Calculated properties

Calculations on H3MnSr (space group #123) with DFT (r2SCAN) yield a theoretical density of 4.20 g/cm^3, an E_hull (compound itself excluded from the hull) of 139 meV atom⁻¹, an E_coh of 2.70 eV/atom and a total DOS at the Fermi energy of 0.43 per eV per atom.
Calculations on germanium diiodide (GeI2) (space group #166) with rev-vdW-DF2 yield a unit cell dimension a of 4.234 Å, a c-axis length of 20.82 Å, a theoretical density of 5.030 g/cm^3, an avg. NN distance rNN of 3.018 Å and an average interlayer spacing of 6.941 Å.
With GLLB-SC, we obtain for magnesium germanium nitride (MgGeN2) (space group #166) (+3% biaxial strain parallel to (0001), zero out-of-plane strain) an average electron effective mass of 0.21 m_0.
Calculations on Cl4CuMn (space group #119) with r2SCAN+U (remark: the magnetic order is undecided) yield a maximum magnetic moment on an individual atom of 4.45 Bohr magnetons, a saturation magnetization of 0.35 T, an unsigned degree of spin polarisation at EF of 100 % and a min(E_non-FM) − EFM of -6 meV per magnetic atom.